Computed values

Formula  Space group  System  Functional  Remark  Result
Au2 Ba1 Ge1 S4  C2221  evaluated at temperature T = 600 K  DFT-r2SCAN  -  cubic anharmonic force as a percentage of the harmonic force at classical thermal displacements 27; percentage contribution of four-phonon processes to the scattering of heat-carrying phonons 21; percentage of κ_lat carried by phonon coherences 25
delta-HfN  -  dilute In impurity  DFT-r2SCAN  it replaces Hf; with a chemical potential of -1.16 eV for the replaced atom  impurity solution energy relative to its pure element 3.86 eV
Pd-Cu-Zn compound PdCu2Zn6  P-62m  -  DFT-r2SCAN  -  λ at the reflectance dip 520 nm; reflectance at the dip minimum 55 %
Ba16Nb5N19 (barium niobium nitride)  P-1  -  DFT-r2SCAN  -  C45 5.4 GPa; C46 4.6 GPa; C56 -1.4 GPa
Sc-Rh-Pd-Ga compound ScRh4PdGa2  P4/mmm  -  r2SCAN + SOC  -  orbital magnetic moment of palladium with spins along the a axis 0.033 μB
Be8Se3S5  Cm  -  DFT-HSE06  -  enthalpy of formation -1.08 eV/atom
Y3Hf3Rh9Si2  P-62m  -  DFT-r2SCAN  -  CIELAB lightness L* 75; redness (a*) 5; b* 7; colour coordinate C* (CIELAB) 9
La2RuGe3 (lanthanum ruthenium germanide)  Fmmm  -  DFT-r2SCAN  -  real part of the dielectric constant at a wavelength of 633 nm 4.2; dielectric loss factor ε″ at 633 nm wavelength 17
Ag-Al compound Ag4Al  Immm  -  DFT-r2SCAN  -  θD from the mean sound velocity 238.9 K
bilayer Pt2TlS3  -  -  r2SCAN+rVV10  -  work of separation 0.478 J/m2; interlayer shear stiffness 38.2 GPa/nm; gap between the layers' outermost nuclei 1.405 angstrom
La-Y compound LaY3  P63/mmc  -  DFT-r2SCAN  -  first-neighbor distance r(Y–Y) 3.63 angstrom; NN La–Y separation 3.68 angstrom
NiNb3S6  P6322  (10-11) surface, ending in S over Nb, S, S, Nb, S and Ni and, on the other side, ending in S over Nb, S, S, Nb, S, S, Nb, S and Ni  DFT-r2SCAN  -  mean specific surface energy 1.33 J/m2; mean tensile surface stress τ (in-plane average) 0.5 N/m
Al2S3 (aluminum sulfide)  I41/amd  (112) surface, outermost layer half a plane of AlS2, subsurface AlS2 and S  DFT-r2SCAN  -  E_surf 0.43 J/m2
Au3In contact to AlGaSb2(001)  -  -  DFT-r2SCAN  -  interfacial energy 0.24 J/m2
Bi1 S1 Sb1 Se2  C2/m  -  r2SCAN+D3(BJ)  -  density ρ 6.379 g/cm3; mean nearest-neighbor separation 2.748 angstrom; lattice constant a 19.28 angstrom; unit-cell edge length b 4.046 angstrom; c-axis lattice parameter 7.004 angstrom; angle between the a and c axes of the conventional cell 97.04 degrees
wurtzite BeO  P63mc  vacancy of Be next to a vacancy of O  DFT-HSE06  -  binding energy Eb (energy cost of separating the pair) for p-type limit, EF = Ev 0.42 eV; binding energy Eb (energy cost of separating the pair) for EF = Ev + Eg/2 2.28 eV; binding energy Eb (energy cost of separating the pair) for neutral defects 7.70 eV